Calculated properties

| compound | space group | system | theory | remark | result |
|---|---|---|---|---|---|
| SrZnF4 | I4/mcm | - | r²SCAN | - | mean electron effective mass 0.59 electron masses |
| layered hexagonal MgMoN2 | - | - | MS1 | - | theoretical band gap 0.82 eV |
| CaY3Ag2 intermetallic | Pmc21 | - | r²SCAN | - | states at the Fermi level 0.89 per eV per atom |
| Li2B4O7 | I41cd | - | PBE+D3 | - | bulk modulus 38 GPa |
| BrGa3Na4O12Si3 | P-43n | - | r²SCAN | - | bulk over shear modulus 2.44; longitudinal sound speed 5.59 km/s; transverse sound speed 2.88 km/s; mean sound speed 3.22 km/s; Debye temperature 382 K; minimum lattice thermal conductivity 1.0 W/(m K) |
| gupeiite (Fe3Si) | - | -2.4% uniaxial strain along [110] | GGA-PBEsol | without LO-TO splitting | highest zone-center phonon frequency 372 cm⁻¹ |
| VWRhPt intermetallic | Pmmm | - | r²SCAN | - | theoretical band gap 0.00 eV |
| zirconium tungsten selenide ZrWSe4 | P2/m | - | r²SCAN+rVV10 | - | formation energy -0.88 eV per atom |
| sulvanite-type Cu3S4Ta | - | antisite tantalum on the copper sublattice (Ta(Cu)), in the growth that favours it most | r²SCAN with HSE06 band edges | - | formation energy with Fermi level in mid gap 3.50 eV |
| CaScBi | I4/mmm | - | r²SCAN | the magnetic order is undecided | largest atomic moment 0.54 μB; magnetisation 0.10 T; size of the spin polarisation at Fermi level 55 %; lead of parallel spins over the best other order 1 meV per magnetic atom |
| RhAsP | P21 | (100) surface, 16.2 Å film | r²SCAN | - | mean distance to the nearest neighbour 2.314 Å; distance between the film's outermost nuclei 14.54 Å; shortest distance between two atoms 2.239 Å |
| radium manganese chloride Ra2MnCl6 | P21/c | at 300 K | r²SCAN+U+rVV10 | - | frequency below which heat is carried in 100 nm grains (50%) 25 cm-1; frequency below which heat is carried in 100 nm grains (90%) 66 cm-1 |
| monoclinic MoTe2(001)/wurtz-stannite Cu2MgSiSe4(110) | - | - | r²SCAN+rVV10 | this method failed a lab check: work of separation | work of separation 0.266 J/m² |
| Au5Zn4Al | P4/mmm | - | optB88-vdW | doubtful: it includes the strain energy of another functional's geometry | formation energy -0.22 eV per atom |
| zinc aluminum sulfide ZnAl2S4 | I-4 | - | r²SCAN | - | bulk over shear modulus 1.64; longitudinal sound speed 5.77 km/s; transverse sound speed 3.35 km/s; mean sound speed 3.72 km/s; Debye temperature 402 K; minimum lattice thermal conductivity 0.92 W/(m K) |
| Pd12AuBi3 intermetallic | P4/mmm | - | r²SCAN | - | elastic constant (C11) 198 GPa; elastic constant (C12) 123 GPa; elastic constant (C13) 123 GPa; elastic constant (C33) 186 GPa; elastic constant (C44) 56.6 GPa; elastic constant (C66) 51.3 GPa |
| Br4Cl2HfIn2 | C2/m | - | HSE06 | - | shortest distance between two atoms 2.429 Å |
| InPO4 | Pnma | at 600 K | r²SCAN | - | lattice thermal conductivity 2.2 W/(m K); isotopically pure lattice thermal conductivity 2.2 W/(m K); lattice thermal conductivity in 100 nm grains 1.8 W/(m K); lattice thermal diffusivity 0.75 mm²/s; isochoric heat capacity 2.89 MJ/(m³ K); heat capacity weighted anharmonic linewidth percent of frequency 5.4 |
| Ba7In4 intermetallic | P-6m2 | - | r²SCAN | - | nearest neighbours (In–In) 3.10 Å; nearest neighbours (Ba–In) 3.35 Å; nearest neighbours (Ba–Ba) 3.94 Å |
| Br3Cl | P-1 | - | r²SCAN+rVV10 | - | mean electron effective mass 1.50 electron masses |
| ScMoRh6 intermetallic | P4/mmm | - | r²SCAN | - | states at the Fermi level 0.55 per eV per atom |
| SiO2(001) (P41212)/tetragonal MoO2(001) | - | - | r²SCAN+rVV10 | an idealized interface; this method failed its lab check | inverse interface capacitance with relaxed ions -0.9 m²/F; added equivalent oxide thickness with relaxed ions -0.3 Å |
| La3Y2Co2 | C2/m | - | r²SCAN | - | largest spin moment within a sphere 1.36 μB |
| HLi4O15P5 | P-1 | - | HSE06 | - | theoretical least direct gap 8.02 eV; theoretical band gap with spin-orbit coupling 7.97 eV |